CaLa2Zn3 in P4/mmm / SevenNet-0 (machine-learned potential) (remark: without LO-TO splitting) / highest optical phonon frequency at Γ: 145 cm-1
BiSc3Te2 in R-3m, (01-12) face / r²SCAN / electron work function: 3.8 eV
Ba2O7Ta2 in Cmcm / r²SCAN / dω/dP of the highest-frequency phonon: 5.7 cm-1/GPa / γi of the highest-frequency mode: 0.62 / lowest Grüneisen parameter among modes from 50 cm-1 upward: -0.2 / modulus of volume elasticity: 94 GPa
TiAu8 in I4/mmm / EAM (force field) / elastic modulus C44: 41.07 GPa / VRH Poisson's ratio: 0.420 / longitudinal sound velocity vl (polycrystalline): 3.315 km/s / aggregate shear-wave velocity VS: 1.228 km/s / elastic-constant Debye temperature TD: 160.7 K
AuGa2Mg5 in Pbam / r²SCAN / cell volume per atom: 19 Å³ per atom
tetragonal Si3W5 / r²SCAN / optical dielectric constant (real part, 633 nm): -2.0 / imaginary dielectric function ε2(633 nm): 23
ordered Hg0.5Zn0.5Te0.5S0.5 in R3m, (01-15) face / r²SCAN / surface energy per unit area: 0.3 J/m²
MgPbCdZnTe4 in P2/m, on the lattice of MgPbCdSnTe4 / r²SCAN / mean nearest-neighbor separation: 2.953 Å / average of the 6 shortest interatomic distances from the Zn site: 3.096 Å
Bi3LaMg3 in R-3, Mg-site Al / r²SCAN+rVV10 with HSE06 band edges (remark: further charges may be stable) / number of unpaired spins in charge state +1: 0.00 / number of unpaired spins in charge state 0: 1
AgBiOSe in P4/nmm / LDA / minimum optical phonon frequency ω_min at the Γ point (imaginary modes negative): 41.48 cm-1
La3O8PbV in Cmcm / r²SCAN / electric field gradient Vzz at Pb: -47.7 ×10²¹ V/m² / EFG asymmetry (Pb): 0.99 / electric field gradient Vzz at V: 2.35 ×10²¹ V/m² / EFG asymmetry (V): 0.33 / V NQCC (absolute value): 2.95 MHz / maximum vanadium nuclear quadrupole resonance (NQR) frequency: 0.625 MHz
Nb2Pd9Sb in P4/mmm / r²SCAN / CIELAB lightness: 82 / CIELAB a*: 1 / b*: 3 / C*ab: 3
ZrNi2 in Fd-3m, (110) surface, ending in Ni over ZrNi / r²SCAN / electron work function: 4.3 eV
OsSiTe in P21/c / r²SCAN+rVV10 / shear modulus of elasticity: 114 GPa / Young's modulus (Y): 276 GPa
L21 Fe2MnSi / r²SCAN+DMFT at 600 K with a fixed double counting / T_vis of a 10 nm metal film from DMFT: 15 % / energy gap of the paramagnetic phase in the DMFT optical-response calculation: 0.0 eV / DMFT optical spectral weight below 0.5 eV relative to band theory: 37 % / DMFT-calculated linear absorption coefficient for 5000 nm light: 17.6 per μm / DMFT reflectance at 5000 nm: 76 % / solar-weighted absorptance of a smooth, flat surface from dynamical mean-field theory: 39.2 %
Cd3F8In2 in C2/m / r²SCAN+rVV10 / ΔE_hull: 127 meV atom⁻¹ / cohesion energy: 3.47 eV/atom / crystallographic density Dx: 4.85 g/cm³
rhombohedral KErS2 (10-11)/tetragonal CuGaS2 (110) / r²SCAN+rVV10 / ideal work of separation (W_sep): 0.382 J/m² / shortest interatomic distance across the interface: 2.29 Å / interface dipole (ID): -1.45 eV
Ni8Zn in I4/mmm, -1% uniaxial strain along [110] / HSE06 / magnetic moment per atom: 0.6 Bohr magnetons per atom
Ga2MgO6Sn in R3 / r²SCAN / nearest-neighbour Ga–O distance: 1.91 Å / nearest-neighbour Sn–O distance: 2.03 Å / nearest-neighbour Mg–O distance: 2.04 Å
SrPdGaAl in R3m / r²SCAN / volume-normalised absorption cross-section of a small spherical particle in water over 400–700 nm: 30 μm²/μm³ / volume-normalised absorption cross-section of a small spherical particle in water over 700–1350 nm: 6.9 μm²/μm³
LaFeP2 in P4/nmm / r²SCAN + spin-orbit coupling / MAE/V: 0.62 MJ/m³ / anisotropy energy E_ani: 0.29 meV per magnetic atom
AlLiNa2P2 in Cmce / r²SCAN / F_vib(50 K): 45 meV atom⁻¹ / F_vib(100 K): 43 meV atom⁻¹ / F_vib(200 K): 30 meV atom⁻¹ / F_vib(298 K): 8 meV atom⁻¹ / F_vib(600 K): -99 meV atom⁻¹ / F_vib(1000 K): -300 meV atom⁻¹
C13H18BrNO in P21 / r²SCAN+rVV10 / average Bader charge of C: 0.10 e / average Bader charge of H: 0.06 e / average Bader charge of O: -1.19 e / average Bader charge of N: -1.06 e / average Bader charge of Br: -0.10 e
YAu5 in P-62m / r²SCAN / unscreened plasma energy of the conduction electrons: 5.70 eV / smallest eigenvalue of the unscreened plasma frequency tensor: 5.16 eV / lowest plasmon frequency: 10.26 eV / localized surface plasmon resonance quality factor −ε1/ε2 at 633 nm: 0.36 / percentage of solar radiation absorbed by an opaque slab: 37 % / visible light transmittance of a 10 nm film: 36 %